Simulation summary

When TaNb3Mo2C3 in P3m1 is calculated with PBEsol, the calculated energy gap is 0.00 eV.

When B1 N1 Zr2 in Cmcm is calculated with HSE06, the calculated energy gap is 0.00 eV.